Computed values

Q: What does PET-OMat-S (machine-learned potential) give for TiNbC2 (Imma)?
A: The cell volume (32 atoms) is 346.9 Å³.

Task: estimate the DFT (r2SCAN) result for HfNb2ON4 (Cmc21).
Answer: cell volume 422.4 Å³, number of atoms in the cell 32 and volume per atom 13.20 Å³

Q: What does hybrid DFT (HSE06) give for Fe5Ge (P-3m1)?
A: The cell volume is 75.35 Å³ and the number of formula units Z is 1.

Task: estimate the WC result for KSrTi2O6 (P4/mmm).
Answer: cell volume 118.9 Å³ and number of atoms in the cell 10

Task: estimate the PET-OMAD-S (machine-learned potential) result for Ta2W3 (R-3m).
Answer: cell volume (hexagonal axes) 245.3 Å³ and number of atoms in the cell 15

Task: estimate the DFT-PBEsol result for Ni6Ga4AlIn (I4/mmm).
Answer: cell volume 297.1 Å³ and number of atoms in the cell 24

Task: estimate the r2SCAN+rVV10 result for Hf3S5 (C2/c).
Answer: cell volume (Z = 8) 1335 Å³

Q: What does DFT (r2SCAN) give for Ge (germanium) (R-3m)?
A: The cell volume (hexagonal axes) is 57.75 Å³ and the number of atoms in the cell is 3.

Task: estimate the r2SCAN-L result for ordered MgSe0.5Te0.5 (P3m1).
Answer: cell volume 117.8 Å³, number of atoms in the cell 4 and volume per atom 29.45 Å³

Task: estimate the PBE+D3(BJ) result for P-gold(I) bromide.
Answer: cell volume 218.4 Å³, number of atoms in the cell 8 and volume per atom 27.31 Å³

Task: estimate the DFT (r2SCAN) result for Nb5Ga3 (I4/mcm).
Answer: cell volume (32 atoms) 537.9 Å³

Q: What does PET-OMat-S (machine-learned potential) give for Ag2Ga2S3Te (P1)?
A: The cell volume (8 atoms) is 194.1 Å³.

Q: What does DFT-PBEsol give for K2Ge2Br3I3 (Cm)?
A: The cell volume is 749.8 Å³ and the number of formula units Z is 2.

Task: estimate the MACE-MPA-0 (machine-learned potential) result for ScZnGaIn (Pmmm).
Answer: cell volume (Z = 1) 75.60 Å³

Q: What does DFT (r2SCAN) give for Ag2GaAlO4 (P-3m1)?
A: The cell volume is 92.11 Å³ and the number of atoms in the cell is 8.

Q: What does PBE+U give for Fe2OCl4 (Cmc21)?
A: The cell volume (28 atoms) is 816.2 Å³.